MACE-MPA-0 (machine-learned potential) gives ScPt₂Ga in I4̄m2 a unit cell volume of 130.8 Å³, a number of formula units Z of 2 and a volume per atom of 16.35 Å³. SevenNet-0 (machine-learned potential) gives GeBi₂S₂Te₂ in I4̄m2 a cell volume (Z = 2) of 407.0 Å³ and a volume per atom of 29.07 Å³. DFT (r2SCAN) predicts that Cu₃WO₆ in Pa3̄ has a volume of the conventional unit cell (Z = 8) of 934.4 Å³. rigid-ion Morse (force field) predicts that CoMgZn₃O₅ in Imm2 has a unit cell volume (Z = 2) of 184.8 Å³ and a volume per atom of 9.242 Å³. CHGNet 0.3.0 (machine-learned potential) gives CuBi in P6₃/mmc a volume of the unit cell (Z = 2) of 86.99 Å³. DFT (r2SCAN) gives V₂Cu in P2₁/m a cell volume (6 atoms) of 76.68 Å³. r2SCAN+rVV10 gives Be₆Al₄Si₈C₁₁N₄ in P3m1 a conventional cell volume (33 atoms) of 309.2 Å³. r2SCAN+rVV10 predicts that BaHgSe₂ in Pnma has a unit cell volume of 499.2 Å³ and a number of atoms in the cell of 16. PET-OMAD-S+D3(BJ) (machine-learned potential) predicts that SrCaTiSnO₆ in Pmmm has a unit-cell volume of 121.4 Å³ and a number of formula units Z of 1. PET-OMat-S (machine-learned potential) predicts that CsMnC3N3 in Fm-3m has a conventional cell volume of 1029 Å³ and a number of atoms in the cell of 64. DFT (PBE) predicts that Cs₁₀Cd₂O₇ in P1̄ has a unit cell volume (19 atoms) of 593.4 Å³. DFT (PBE) gives Pb₂NbSnO₆ in Pmm2 a cell volume V (Z = 1) of 164.0 Å³ and a volume per atom of 16.40 Å³. DFT (r2SCAN) predicts that HoPtSb in F-43m has a unit cell volume (Z = 4) of 280.7 Å³. SevenNet-0 (machine-learned potential) gives Ti₅SnP₆ in C2/m a conventional cell volume of 392.6 Å³ and a number of formula units Z of 2. hybrid DFT (HSE06) predicts that Rb₂PdH₄ in I4/mmm has a unit cell volume (Z = 2) of 304.3 Å³. DFT (PBEsol) gives Fe3IrAl4 in P4/mmm a volume of the unit cell of 96.19 Å³ and a number of formula units Z of 1.